Calculated properties

We ran r²SCAN+rVV10 on a (101)-oriented tetragonal BeSnSb$_2$ surface (I$\bar{4}$2d, no. 122) (Sb termination above Be, from the bulk band edges) and found that its surface IP is 4.80 eV.
When Ba5Mg4Ga (P4/mmm) is calculated with DFT (r2SCAN), the real permittivity ε′ at 633 nm is -3.2 and the Im(ε) at 633 nm is 13.
We ran r²SCAN+rVV10 on amorphous Si75Ti25 oxide (remark: a learned potential made the glass) and found that its harmonic heat capacity at 500 K is 0.922 J/g·K and its harmonic heat capacity at 600 K is 0.978 J/g·K.
When trigonal MnPdCl$_6$ (P$\bar{3}$1m, no. 162) is calculated with r²SCAN+U+rVV10, the ⟨V$_{Bader}$⟩(Mn) is 11.2 Å3, the ⟨V$_{Bader}$⟩(Pd) is 12.5 Å3 and the ⟨V$_{Bader}$⟩(Cl) is 28.5 Å3.